First-principles data

Tl₂HgGeTe₄ (space group No. 121), holes
functional: r2SCAN + spin-orbit coupling
remark: The undoped crystal's own electrons and holes change the coefficient by 10 μV/K or more up to 10¹⁹ per cm³ at 300 K, up to 10²⁰ at 600 K and up to 10²⁰ at 900 K, and the second set's often at heavier doping and lower temperature too. Those values, of which some even have their sign reversed, hang on the gap, and on giving electrons and holes the same relaxation time. r2SCAN usually makes a gap too narrow. HSE06 gives these bands a gap of 0.32 eV
Seebeck coefficient (1e+18 cm⁻³ doping, 600 K): -128 μV K⁻¹
Seebeck coefficient (1e+19 cm⁻³ doping, 600 K): -34 μV K⁻¹
Seebeck coefficient (1e+20 cm⁻³ doping, 600 K): 133 μV K⁻¹
Seebeck coefficient (1e+21 cm⁻³ doping, 600 K): 77 μV K⁻¹

PtSe (space group P42/mmc), holes
functional: HSE06 + spin-orbit coupling
Seebeck coefficient (1e+18 cm⁻³ doping, 600 K): 691 μV K⁻¹
Seebeck coefficient (1e+19 cm⁻³ doping, 600 K): 493 μV K⁻¹
Seebeck coefficient (1e+20 cm⁻³ doping, 600 K): 298 μV K⁻¹
Seebeck coefficient (1e+21 cm⁻³ doping, 600 K): 131 μV K⁻¹

AgInTe2 (space group I-42d), holes
functional: r2SCAN + spin-orbit coupling
remark: The undoped crystal's own electrons and holes change the coefficient by 10 μV/K or more up to 10¹⁸ per cm³ at 600 K and up to 10¹⁹ at 900 K, and the second set's often at heavier doping and lower temperature too. Those values, of which some even have their sign reversed, hang on the gap, and on giving electrons and holes the same relaxation time. r2SCAN usually makes a gap too narrow. HSE06 gives these bands a gap of 0.79 eV
Seebeck coefficient (1e+18 cm⁻³ doping, 600 K): 438 μV K⁻¹
Seebeck coefficient (1e+19 cm⁻³ doping, 600 K): 346 μV K⁻¹
Seebeck coefficient (1e+20 cm⁻³ doping, 600 K): 172 μV K⁻¹
Seebeck coefficient (1e+21 cm⁻³ doping, 600 K): 62 μV K⁻¹

Sr₂Ca₂BiSbO (space group No. 107), electrons in the conduction band
functional: HSE06 + spin-orbit coupling
Seebeck coefficient (1e+18 cm⁻³ doping, 600 K): -420 μV K⁻¹
Seebeck coefficient (1e+19 cm⁻³ doping, 600 K): -229 μV K⁻¹
Seebeck coefficient (1e+20 cm⁻³ doping, 600 K): -83 μV K⁻¹

zinc(II) sulfide (ZnS) (space group No. 186), electrons in the conduction band
functional: r2SCAN + spin-orbit coupling
Seebeck coefficient (1e+18 cm⁻³ doping, 600 K): -381 μV K⁻¹
Seebeck coefficient (1e+19 cm⁻³ doping, 600 K): -190 μV K⁻¹
Seebeck coefficient (1e+20 cm⁻³ doping, 600 K): -57 μV K⁻¹

PdSnSe₃ (space group No. 12), holes
functional: r2SCAN + spin-orbit coupling
remark: The undoped crystal's own electrons and holes change the coefficient by 10 μV/K or more up to 10¹⁹ per cm³ at 900 K, and the second set's often at heavier doping and lower temperature too. Those values hang on the gap, and on giving electrons and holes the same relaxation time. r2SCAN usually makes a gap too narrow
Seebeck coefficient (1e+18 cm⁻³ doping, 600 K): 582 μV K⁻¹
Seebeck coefficient (1e+19 cm⁻³ doping, 600 K): 386 μV K⁻¹
Seebeck coefficient (1e+20 cm⁻³ doping, 600 K): 194 μV K⁻¹
Seebeck coefficient (1e+21 cm⁻³ doping, 600 K): 63 μV K⁻¹

Sr₂ZnN₂ (space group No. 139), electrons in the conduction band
functional: r2SCAN + spin-orbit coupling
remark: The undoped crystal's own electrons and holes change the coefficient by 10 μV/K or more up to 10¹⁸ per cm³ at 900 K, and the second set's often at heavier doping and lower temperature too. Those values hang on the gap, and on giving electrons and holes the same relaxation time. r2SCAN usually makes a gap too narrow. HSE06 gives these bands a gap of 1.64 eV
Seebeck coefficient (1e+18 cm⁻³ doping, 600 K): -615 μV K⁻¹
Seebeck coefficient (1e+19 cm⁻³ doping, 600 K): -422 μV K⁻¹
Seebeck coefficient (1e+20 cm⁻³ doping, 600 K): -260 μV K⁻¹
Seebeck coefficient (1e+21 cm⁻³ doping, 600 K): -151 μV K⁻¹

LiBeBO₃ (space group No. 2), holes
functional: r2SCAN + spin-orbit coupling
remark: The holes are so heavy that they may hop rather than move in bands, which the calculation assumes
Seebeck coefficient (1e+18 cm⁻³ doping, 600 K): 841 μV K⁻¹
Seebeck coefficient (1e+19 cm⁻³ doping, 600 K): 643 μV K⁻¹
Seebeck coefficient (1e+20 cm⁻³ doping, 600 K): 445 μV K⁻¹
Seebeck coefficient (1e+21 cm⁻³ doping, 600 K): 246 μV K⁻¹

Mg₃Ga₂S₆ (space group No. 146), holes
functional: r2SCAN + spin-orbit coupling
Seebeck coefficient (1e+18 cm⁻³ doping, 600 K): 723 μV K⁻¹
Seebeck coefficient (1e+19 cm⁻³ doping, 600 K): 525 μV K⁻¹
Seebeck coefficient (1e+20 cm⁻³ doping, 600 K): 326 μV K⁻¹
Seebeck coefficient (1e+21 cm⁻³ doping, 600 K): 129 μV K⁻¹

zinc metatitanate (ZnTiO₃) (space group No. 167), holes
functional: r2SCAN + spin-orbit coupling
Seebeck coefficient (1e+18 cm⁻³ doping, 600 K): 794 μV K⁻¹
Seebeck coefficient (1e+19 cm⁻³ doping, 600 K): 596 μV K⁻¹
Seebeck coefficient (1e+20 cm⁻³ doping, 600 K): 400 μV K⁻¹
Seebeck coefficient (1e+21 cm⁻³ doping, 600 K): 217 μV K⁻¹

ordered Hf₀.₇₅Zr₀.₂₅O₂ (space group No. 1), electrons in the conduction band
functional: HSE06 + spin-orbit coupling
Seebeck coefficient (1e+18 cm⁻³ doping, 600 K): -760 μV K⁻¹
Seebeck coefficient (1e+19 cm⁻³ doping, 600 K): -561 μV K⁻¹
Seebeck coefficient (1e+20 cm⁻³ doping, 600 K): -365 μV K⁻¹
Seebeck coefficient (1e+21 cm⁻³ doping, 600 K): -183 μV K⁻¹

DyCuSn (space group No. 186), holes
functional: r2SCAN + spin-orbit coupling
remark: The undoped crystal's own electrons and holes change the coefficient by 10 μV/K or more up to 10²⁰ per cm³ at 300 K, up to 10²⁰ at 600 K and up to 10²¹ at 900 K, and the second set's often at heavier doping and lower temperature too. Those values, of which some even have their sign reversed, hang on the overlap, and on giving electrons and holes the same relaxation time. r2SCAN can close a real gap. In the DFT code and without spin-orbit coupling, HSE06 gives these bands no gap
Seebeck coefficient (1e+18 cm⁻³ doping, 600 K): -24 μV K⁻¹
Seebeck coefficient (1e+19 cm⁻³ doping, 600 K): -24 μV K⁻¹
Seebeck coefficient (1e+20 cm⁻³ doping, 600 K): -23 μV K⁻¹
Seebeck coefficient (1e+21 cm⁻³ doping, 600 K): 7 μV K⁻¹